| formula | symmetry | functional | result |
|---|---|---|---|
| tetragonal CuPN<sub>2</sub> | I-42d | PET-OMat-S+D3(BJ) (machine-learned potential) | conventional cell volume (16 atoms) 151.9 Å³ |
| RhP | Cmcm | DFT (PBEsol) | unit-cell volume (8 atoms) 120.8 Å³; volume per atom 15.10 Å³ |
| rhombohedral CaZnGa<sub>2</sub> | R-3m | r2SCAN+D3(BJ)+SOC | cell volume (hexagonal axes, 12 atoms) 245.0 Å³ |
| Au2SnBi | Cm | DFT (r2SCAN) | unit cell volume 781.6 Å³; number of atoms in the cell 32 |